When Pd2CuAu (P4/mmm) is calculated with DFT (r2SCAN), the absorption of a small sphere in water (400 to 700 nm) is 21 μm²/μm³ and the absorption of a small sphere in water (700 to 1350 nm) is 4.8 μm²/μm³.
We ran DFT (r2SCAN) on Ti3W13 (Amm2, orthorhombic) and found that its density is 16.61 g/cm³, its energy above competing phases is 29 meV/atom, its cohesive energy is 7.41 eV/atom and its states at Fermi level is 0.56 per eV per atom.
When Ca2RhTaO6 (P21/c) is calculated with r2SCAN shifted to the HSE06 gap, the onset of direct absorption at 1 per μm is 3.17 eV, the computed onset above band gap is 0.21 eV, the onset of direct absorption at 10 per μm is 3.84 eV, the direct absorption at 589 nm is 0.00 per μm and the efficiency of an ideal solar cell 0.5 μm thick by direct absorption is 2.9 %.
When a chromium-on-gallium substitution in β-GaAlO3 is calculated with r2SCAN with HSE06 band edges, the transition level above valence band (0/-1) is 4.60 eV and the transition level below conduction band (0/-1) is 0.54 eV.
When Ba2CaMoO6 (C2/m, monoclinic) is calculated with r2SCAN shifted to the HSE06 gap, the onset of direct absorption at 1 per μm is 3.94 eV, the computed onset above band gap is 0.40 eV, the onset of direct absorption at 10 per μm is 4.05 eV, the direct absorption at 589 nm is 0.00 per μm and the efficiency of an ideal solar cell 0.5 μm thick by direct absorption is 0.3 %.
We ran DFT (r2SCAN) on La2B5 (C2/c, monoclinic) and found that its magnetisation is 0.052 T and its spin polarisation at Fermi level is 16 %.
When Zr2Ta2AgAu (P4mm) is calculated with hybrid DFT (HSE06), the volume is 19.2 Å³ per atom.
When Mn3(BO3)2 (Pnnm) is calculated with r2SCAN+U, the hole mass (along a) is 4.2 m_e, the hole mass (along b) is 7.0 m_e and the hole mass (along c) is 24 m_e.